We ran SG4 on Al$_3$InP$_2$Sb$_2$ in Cmm2, #35 and found that its volume of the conventional unit cell is 408.2 Å³ and its number of formula units Z is 2.
We ran HSE06 on YGaAlAs3 in C2221 and found that its cell volume is 632.5 Å³ and its number of formula units Z is 4.
When MgCeF$_6$ in Fm$\bar{3}$m, #225 is calculated with PBE, the unit cell volume is 589.1 Å³ and the number of formula units Z is 4.
We ran r2SCAN on YSc2Mg8 in C2/m and found that its unit cell volume is 523.4 Å³ and its number of atoms in the cell is 22.
We ran PBEsol on Sr$_2$Ba$_2$Sb$_2$O in I4/mmm, #139 and found that its volume of the unit cell is 449.0 Å³ and its number of formula units Z is 2.
When Mg2HfTiO6 in R3 is calculated with SevenNet-0 (machine-learned potential), the unit cell volume (hexagonal axes) is 332.1 Å³ and the number of formula units Z is 3.
We ran PBEsol on TiTaHfSi$_6$ in P2, #3 and found that its unit cell volume is 132.3 Å³, its number of atoms in the cell is 9 and its volume per atom is 14.70 Å³.
When Cu$_3$Ni$_5$K in P3, #143 is calculated with r2SCAN, the cell volume V is 450.9 Å³ and the number of atoms in the cell is 27.
We ran r²SCAN+rVV10 on Cs2HgTe in Fm-3m and found that its volume of the conventional unit cell is 694.2 Å³, its number of atoms in the cell is 16 and its volume per atom is 43.39 Å³.
When Na$_3$PTe$_4$ in I$\bar{4}$3m, #217 is calculated with PBEsol, the cell volume V (16 atoms) is 465.4 Å³.
When Mn$_3$Se$_4$O$_{12}$ in P2$_1$/c, #14 is calculated with r²SCAN+U+rVV10, the cell volume is 505.0 Å³, the number of formula units Z is 2 and the volume per atom is 13.29 Å³.
When antifluorite rubidium(I) oxide in Fm$\bar{3}$m, #225 is calculated with r2SCAN, the conventional cell volume is 307.4 Å³ and the number of atoms in the cell is 12.
We ran r²SCAN0 on BeCl$_2$ (beryllium dichloride) in I$\bar{4}$3m, #217 and found that its volume of the unit cell is 7921 Å³ and its number of atoms in the cell is 108.
We ran r²SCAN+rVV10 on Zn$_2$PbCaO$_2$S$_2$ in P3m1, #156 and found that its unit cell volume (Z = 1) is 145.0 Å³.
We ran HSE06 on AlCuPt in P$\bar{3}$m1, #164 and found that its volume of the unit cell is 82.57 Å³, its number of atoms in the cell is 6 and its volume per atom is 13.76 Å³.
When Al$_2$Zn$_2$HgNb$_2$Si$_2$ in Cmcm, #63 is calculated with r2SCAN, the unit cell volume (144 atoms) is 2354 Å³.
When NaInI$_4$ (sodium tetraiodoindate) in I$\bar{4}$, #82 is calculated with PBEsol, the unit cell volume (12 atoms) is 566.7 Å³.
When ThLa$_2$BaO$_6$ in P$\bar{3}$m1, #164 is calculated with r2SCAN, the conventional cell volume (10 atoms) is 168.9 Å³ and the volume per atom is 16.89 Å³.
We ran r2SCAN on Zn$_4$Pd$_3$ in P$\bar{1}$, #2 and found that its volume of the unit cell (Z = 2) is 195.7 Å³ and its volume per atom is 13.98 Å³.
We ran r2SCAN on AlMoW$_2$ in Ama2, #40 and found that its unit cell volume is 244.5 Å³ and its number of formula units Z is 4.
We ran r²SCAN+D3(BJ)-ATM+SOC on MoNb$_2$W$_6$Ta$_3$ in Immm, #71 and found that its unit cell volume (24 atoms) is 395.3 Å³.
We ran r2SCAN on U$_2$NBiTe$_2$ in P$\bar{4}$m2, #115 and found that its volume of the unit cell is 155.6 Å³ and its number of formula units Z is 1.
When NdFeCoSi2 in I-4m2 is calculated with r2SCAN, the unit cell volume is 156.4 Å³ and the number of formula units Z is 2.
When Sc$_3$SbTe$_2$ in C2/m, #12 is calculated with r²SCAN+rVV10, the unit cell volume (Z = 4) is 605.3 Å³ and the volume per atom is 25.22 Å³.
We ran PET-OMAD-S (machine-learned potential) on GaInPSb in Pmm2, #25 and found that its cell volume is 107.1 Å³ and its number of atoms in the cell is 4.
When Nb5Fe in C2/m is calculated with PET-OMat-S (machine-learned potential), the unit-cell volume is 205.1 Å³ and the number of atoms in the cell is 12.
We ran r²SCAN+D3(BJ) on SrRaO$_2$ in R$\bar{3}$m, #166 and found that its cell volume V (hexagonal axes) is 239.3 Å³, its number of atoms in the cell is 12 and its volume per atom is 19.94 Å³.
We ran HSE06 on RuMn$_4$Ta in F$\bar{4}$3m, #216 and found that its volume of the conventional unit cell (Z = 4) is 289.0 Å³.
We ran PBEsol on MgCu in Cmcm and found that its volume of the conventional unit cell (Z = 4) is 125.2 Å³ and its volume per atom is 15.66 Å³.
When ZrHfSe$_4$ in Pc, #7 is calculated with PBEsol, the unit cell volume is 269.9 Å³ and the number of formula units Z is 2.
We ran PBE on Mg$_3$B$_2$Se$_6$ in Pnnm, #58 and found that its volume of the unit cell (22 atoms) is 483.1 Å³.
We ran PBEsol on Hg$_4$S$_2$SeTe in Pmmm, #47 and found that its conventional cell volume is 182.9 Å³ and its number of formula units Z is 1.